Simulation summary

La4SiO8 (Pnma), O vacancy, site 8d at 0.0 0.51 0.26 | r2SCAN with HSE06 band edges | N_unpaired (q = +2): 0.00 | N_unpaired (q = +1): 1
LiBC2O4F2·2H2O (P21/c) | r2SCAN+rVV10 | average on-site force constant of Li: 61 N/m | average on-site force constant of H: 287 N/m | average on-site force constant of B: 580 N/m | average on-site force constant of C: 905 N/m | average on-site force constant of O: 523 N/m | average on-site force constant of F: 235 N/m
Li3GdI3Br3 (R3) | r2SCAN+rVV10 | ΔH_f: -1.64 eV per atom
Mg₂GeO₄(110) grown on TiNiSn(110) | r2SCAN+rVV10 with HSE06 band edges | valence band offset (film relative to the substrate): -3.31 eV | conduction band offset (film relative to the substrate): 1.34 eV
BaMn₂(P₂O₇)₂ (P1̄, No. 2), at 600 K | r2SCAN+U | frequency below which phonons contribute 50% of κ_L in 100 nm grains: 85 1/cm | frequency below which phonons contribute 90% of κ_L in 100 nm grains: 507 1/cm
Mn3Ga (Pm-3m) | r2SCAN meta-GGA | atomic volume: 14.1 Å^3/atom
MoTe₀.₅Se₁.₅ (P6₃/mmc, No. 194), randomly substituted solid solution | r2SCAN+rVV10 | atomic volume: 22.1 Å^3/atom
CoPtP (P4/nmm), (111) surface, no spin | r2SCAN meta-GGA | E_vac − E_F: 5.15 eV
wurtzite gallium nitride, Li–Li defect pair (Li_Ga–Li_Ga) | r2SCAN meta-GGA (remark: the host may rearrange around Li_Ga–Li_Ga(-1)) | metastable ε(-/2-) − E_v: 0.83 eV
Sc₃InO₆ (R3̄, No. 148) | HSE06 hybrid DFT | calculated E_gap: 5.63 eV
PbInCrF₆ (P3̄1c, No. 163) | r2SCAN+U | Bader volume averaged over Pb sites: 23.4 Å³ | Bader volume averaged over In sites: 26.6 Å³ | Bader volume averaged over Cr sites: 7.6 Å³ | Bader volume averaged over F sites: 14.9 Å³
Pt₇Ni (Fm3̄m, No. 225), +1% biaxial strain in the (001) plane | PBEsol+DMFT | maximum dynamically screened moment of a d shell in the paramagnetic state: 0.806 μ_B | maximum equal-time d-shell moment: 1.058 μ_B
cubic ZrO₂(110) grown on CuCl(110) | r2SCAN+rVV10 with HSE06 band edges | valence band offset (film relative to the substrate): -2.14 eV | conduction band offset (film relative to the substrate): 0.492 eV
CaY₃Al₈ (R3m, No. 160) | revTPSS | N(E) within ~0.4 eV of E_F: 0.539 states/eV per atom
gamma-S (P2/c) | r2SCAN+rVV10 | CBM effective mass: 2.20 m₀
Y₃ONS₂ (C2/m, No. 12), Mn on the Y site, site 4i at 0.39 0 0.06 | r2SCAN with HSE06 band edges | N_unpaired (q = +2): 2 | N_unpaired (q = +1): 3 | N_unpaired (q = 0): 4 | N_unpaired (q = -1): 5